Calculated properties

HSE gives Ca6Si2SO in C2/m a Γ-point frequency of the computational cell's topmost phonon branch of 346.7 cm⁻¹.
r2SCAN+rVV10 gives monoclinic Rb2PaSnTe4 in P2/m, No. 10 an electric field gradient (EFG) Vzz at tin nuclei of 2.95 ×10²¹ V/m² and an asymmetry parameter of the electric field gradient at Sn of 0.07.
HSE predicts that orthorhombic La2NiTiS5 in Cmc21, No. 36 has a computed energy band gap of 0.69 eV.
r²SCAN predicts that the rhombohedral Ba3Mn2IrO9 (10-14) surface in R-3m, No. 166 (top layer half a plane of O, then Mn2O2) has a work function of 5.29 eV.
GGA-PBEsol gives a neutral Sn-on-Ca antisite defect in tetragonal Ca2MgPt4Sn3 in P-4m2, No. 115 (30-site supercell) an average outward displacement of the defect's nearest neighbors of 0.004 Å and a largest atomic shift in the host crystal of 0.101 Å.
r²SCAN gives RuSb2O6 in P42/mnm a K0 of 190 GPa.
r2SCAN+rVV10 gives rhombohedral Cs3PaPu3Se8 in R-3m, No. 166 a net spin moment of 1.07 μB/atom.
r2SCAN with HSE06 band edges gives substitutional vanadium on the Sb site in monoclinic Sr2SmSbO6 in P21/c, No. 14 (remark: further charges may be stable; 4f levels left out) a (0/+2) charge transition level above the VBM of 1.10 eV, a (0/+2) charge transition level below the CBM of 4.53 eV, a (−1/0) charge transition level above the VBM of 3.30 eV, a (−1/0) charge transition level below the CBM of 2.33 eV, a (−2/−1) charge transition level above the VBM of 4.21 eV and a (−2/−1) charge transition level below the CBM of 1.42 eV.
r²SCAN gives FeCuAl2 in Fm-3m a Re(ε) at 633 nm of -5.1 and an optical dielectric constant (imaginary part, 633 nm) of 27.
r²SCAN predicts that monoclinic Ba2CrNpS6 in C2/m, No. 12 has an unsigned on-site spin magnetic moment (Cr, w/ SOC) of 2.69 μ_B and an unsigned on-site spin magnetic moment (Np, w/ SOC) of 2.09 μ_B.
rev-vdW-DF2 predicts that monoclinic HfSnS3Se in Cm, No. 8 (constrained to the HfPtS3Se lattice) has a computed energy band gap of 0.33 eV.
r2SCAN+rVV10 predicts that cubic Fr2KTlCl6 in Fm-3m, No. 225 has an energy above hull (E_hull) of 2 meV atom⁻¹, a ρ_calc of 4.48 g/cm^3 and a heat of formation with spin-orbit effects included of -1.813 eV atom⁻¹.